According to HSE06+D3, B2Br3I3 in Pm, #6 (pressurized to 6 GPa) has a calculated band gap of 3.08 eV.
According to r²SCAN, Zn3Pt2NiY3 in P-62m, #189 has a calculated band gap of 0.00 eV.
According to HSE06, C4H10N12O2 in Cc has a calculated band gap of 3.95 eV.
At the HSE06 level, Rh2TaMg in Fm-3m, #225 shows a calculated band gap of 0.00 eV.
At the HSE06 level, CoYBN in P4/nmm, #129 shows a calculated band gap of 0.00 eV.
At the HSE06 level, AlSiCN in Pmc21, #26 shows a calculated band gap of 3.89 eV.
At the HISS level, NiRuMoW in Pmmm, #47 shows a calculated band gap of 0.00 eV.
According to HSE06, Ba2(H2PO3)2(C2O4) in C2/c, #15 has a calculated band gap of 5.42 eV.